First-principles data

Q: What does a learned potential, harmonic, at constant volume, on a structure that the potential relaxed and DFT didn't give for triclinic B3Ca4NaO9 (P1, no. 1)?
A: The MLIP harmonic CV(298 K) is 287 J/(mol K).

Q: What does a learned potential, harmonic, at constant volume, on a structure that the potential relaxed and DFT didn't give for orthorhombic BiK3O4 (Pmn21, no. 31)?
A: The MLIP harmonic CV(298 K) is 172.8 J/(mol K).

Task: estimate the a learned potential, harmonic, at constant volume, on a structure that the potential relaxed and DFT didn't result for hexagonal LiP4Rh6 (P-6m2, no. 187).
Answer: MLIP harmonic CV(298 K) 245 J/(mol K)

Task: estimate the a learned potential, harmonic, at constant volume, on a structure that the potential relaxed and DFT didn't result for tetragonal InSe2Tl (I-4m2, no. 119) (element: Tl).
Answer: MLIP harmonic CV(298 K) 96.8 J/(mol K)

Q: What does a learned potential, harmonic, at constant volume, on a structure that the potential relaxed and DFT didn't give for monoclinic AuBr4K (P21/c, no. 14)?
A: The MLIP harmonic CV(298 K) is 144.6 J/(mol K).

Q: What does a learned potential, harmonic, at constant volume, on a structure that the potential relaxed and DFT didn't give for Hf3Ni3Sb4 (I-43d) (element: Sb)?
A: The MLIP harmonic CV(298 K) is 236 J/(mol K).

Task: estimate the a learned potential, harmonic, at constant volume, on a structure that the potential relaxed and DFT didn't result for tetragonal Ba4OSb2 (I4mm, no. 107).
Answer: MLIP harmonic CV(298 K) 169.4 J/(mol K)

Q: What does a learned potential, harmonic, at constant volume, on a structure that the potential relaxed and DFT didn't give for cubic Pd2PrY (Fm-3m, no. 225)?
A: The MLIP harmonic CV(298 K) is 98.0 J/(mol K).

Q: What does a learned potential, harmonic, at constant volume, on a structure that the potential relaxed and DFT didn't give for monoclinic RhRuSb2 (P21/m, no. 11) (element: Sb)?
A: The MLIP harmonic CV(298 K) is 94.4 J/(mol K).

Task: estimate the a learned potential, harmonic, at constant volume, on a structure that the potential relaxed and DFT didn't result for monoclinic ClO4Ta (P21, no. 4).
Answer: MLIP harmonic CV(298 K) 112.8 J/(mol K)

Q: What does a learned potential, harmonic, at constant volume, on a structure that the potential relaxed and DFT didn't give for triclinic C2N2S3Zr (P-1, no. 2)?
A: The MLIP harmonic CV(298 K) is 148.8 J/(mol K).

Task: estimate the a learned potential, harmonic, at constant volume, on a structure that the potential relaxed and DFT didn't result for triclinic O15V7 (P1, no. 1).
Answer: MLIP harmonic CV(298 K) 396 J/(mol K)